First-principles data

| crystal | symmetry | system | theory | remark | result |
|---|---|---|---|---|---|
| cubic Nb₃Sn (110)/cubic BeSe (110) interface | - | - | r2SCAN+rVV10 | this method failed a lab check: work of separation | work of separation 2.25 J m⁻² |
| Sm₂Zn(SO₄)₂(TeO₃)₂ | P-1, no. 2 | at 300 K | DFT-r2SCAN | - | frequency at 50% cumulative lattice thermal conductivity 40 cm^-1 |
| RbInSnCl₄ | I4mm, no. 107 | - | r2SCAN+rVV10 | - | E above hull 141 meV atom⁻¹; E_coh 3.14 eV per atom; ρ_calc 3.18 g/cm³; E_form (SOC) -1.389 eV per atom |
| CuZn₂GaTe₄ | I-42m, no. 121 | - | DFT-r2SCAN | - | net spin moment 0.00 μ_B/atom |